DFT results

Crystal	Theory	Remark	Result
amorphous Ni66W34	r²SCAN	a learned potential made the glass; some cells are partly ordered	harmonic phonon specific heat at 100 K 0.147 J g⁻¹ K⁻¹; harmonic phonon specific heat at 150 K 0.190 J g⁻¹ K⁻¹; harmonic phonon specific heat at 200 K 0.211 J g⁻¹ K⁻¹; harmonic phonon specific heat at 250 K 0.222 J g⁻¹ K⁻¹; harmonic phonon specific heat at 300 K 0.229 J g⁻¹ K⁻¹; harmonic phonon specific heat at 400 K 0.236 J g⁻¹ K⁻¹
amorphous Si$_{26.3}$Na$_{14.1}$O$_{59.6}$	r2SCAN+rVV10	a learned potential made the glass	harmonic phonon specific heat at 500 K 1.01 J g⁻¹ K⁻¹; harmonic phonon specific heat at 600 K 1.06 J g⁻¹ K⁻¹
amorphous Ge$_2$As$_5$Te$_3$	r2SCAN+rVV10	a learned potential made the glass	harmonic phonon specific heat at 100 K 0.197 J g⁻¹ K⁻¹; harmonic phonon specific heat at 150 K 0.233 J g⁻¹ K⁻¹; harmonic phonon specific heat at 200 K 0.250 J g⁻¹ K⁻¹; harmonic phonon specific heat at 250 K 0.259 J g⁻¹ K⁻¹; harmonic phonon specific heat at 300 K 0.264 J g⁻¹ K⁻¹; harmonic phonon specific heat at 400 K 0.269 J g⁻¹ K⁻¹
amorphous Ti$_{17.2}$Al$_{6.9}$Te$_{10.3}$O$_{65.5}$	r2SCAN+rVV10	a learned potential made the glass	harmonic phonon specific heat at 100 K 0.210 J g⁻¹ K⁻¹; harmonic phonon specific heat at 150 K 0.324 J g⁻¹ K⁻¹; harmonic phonon specific heat at 200 K 0.414 J g⁻¹ K⁻¹; harmonic phonon specific heat at 250 K 0.484 J g⁻¹ K⁻¹; harmonic phonon specific heat at 300 K 0.536 J g⁻¹ K⁻¹; harmonic phonon specific heat at 400 K 0.605 J g⁻¹ K⁻¹
amorphous germanium-antimony-tellurium (13 at.% Ge, 32 at.% Sb and 55 at.% Te)	r2SCAN+rVV10	a learned potential made the glass	harmonic phonon specific heat at 500 K 0.209 J g⁻¹ K⁻¹; harmonic phonon specific heat at 600 K 0.209 J g⁻¹ K⁻¹
amorphous Si60B40 oxide	r2SCAN+rVV10	a learned potential made the glass	harmonic phonon specific heat at 100 K 0.290 J g⁻¹ K⁻¹; harmonic phonon specific heat at 150 K 0.438 J g⁻¹ K⁻¹; harmonic phonon specific heat at 200 K 0.568 J g⁻¹ K⁻¹; harmonic phonon specific heat at 250 K 0.681 J g⁻¹ K⁻¹; harmonic phonon specific heat at 300 K 0.778 J g⁻¹ K⁻¹; harmonic phonon specific heat at 400 K 0.934 J g⁻¹ K⁻¹
amorphous Si$_{31.1}$Ba$_{2.2}$B$_{1.9}$La$_{1.9}$O$_{49.1}$N$_{13.9}$	r2SCAN+rVV10	a learned potential made the glass	harmonic phonon specific heat at 500 K 0.807 J g⁻¹ K⁻¹; harmonic phonon specific heat at 600 K 0.861 J g⁻¹ K⁻¹
amorphous germanium-arsenic-selenium (15 at.% Ge, 35 at.% As and 50 at.% Se)	r2SCAN+rVV10	a learned potential made the glass	harmonic phonon specific heat at 100 K 0.219 J g⁻¹ K⁻¹; harmonic phonon specific heat at 150 K 0.265 J g⁻¹ K⁻¹; harmonic phonon specific heat at 200 K 0.288 J g⁻¹ K⁻¹; harmonic phonon specific heat at 250 K 0.301 J g⁻¹ K⁻¹; harmonic phonon specific heat at 300 K 0.308 J g⁻¹ K⁻¹; harmonic phonon specific heat at 400 K 0.315 J g⁻¹ K⁻¹
amorphous iron-cobalt-phosphorus (52 at.% Fe, 23 at.% Co and 25 at.% P)	r²SCAN	a learned potential made the glass	harmonic phonon specific heat at 100 K 0.246 J g⁻¹ K⁻¹; harmonic phonon specific heat at 150 K 0.341 J g⁻¹ K⁻¹; harmonic phonon specific heat at 200 K 0.394 J g⁻¹ K⁻¹; harmonic phonon specific heat at 250 K 0.425 J g⁻¹ K⁻¹; harmonic phonon specific heat at 300 K 0.444 J g⁻¹ K⁻¹; harmonic phonon specific heat at 400 K 0.465 J g⁻¹ K⁻¹
amorphous Pb$_{27.3}$O$_{54.5}$Ga$_{18.2}$	r2SCAN+rVV10	a learned potential made the glass	harmonic phonon specific heat at 500 K 0.296 J g⁻¹ K⁻¹; harmonic phonon specific heat at 600 K 0.302 J g⁻¹ K⁻¹
amorphous Si75La25 oxynitride with 67% N	r2SCAN+rVV10	a learned potential made the glass	harmonic phonon specific heat at 100 K 0.169 J g⁻¹ K⁻¹; harmonic phonon specific heat at 150 K 0.268 J g⁻¹ K⁻¹; harmonic phonon specific heat at 200 K 0.354 J g⁻¹ K⁻¹; harmonic phonon specific heat at 250 K 0.427 J g⁻¹ K⁻¹; harmonic phonon specific heat at 300 K 0.487 J g⁻¹ K⁻¹; harmonic phonon specific heat at 400 K 0.576 J g⁻¹ K⁻¹
amorphous Sn$_{27.4}$Si$_{4.1}$Zn$_{2.7}$O$_{65.8}$	r2SCAN+rVV10	a learned potential made the glass	harmonic phonon specific heat at 100 K 0.164 J g⁻¹ K⁻¹; harmonic phonon specific heat at 150 K 0.246 J g⁻¹ K⁻¹; harmonic phonon specific heat at 200 K 0.311 J g⁻¹ K⁻¹; harmonic phonon specific heat at 250 K 0.361 J g⁻¹ K⁻¹; harmonic phonon specific heat at 300 K 0.398 J g⁻¹ K⁻¹; harmonic phonon specific heat at 400 K 0.447 J g⁻¹ K⁻¹